Calculated properties

tetragonal Ag2SrSiS4 (#121); r2SCAN; conventional cell volume: 351.2 Å³; number of atoms in the cell: 16
hexagonal Pt2BaRa (#187); r2SCAN; conventional cell volume: 125.9 Å³; number of formula units Z: 1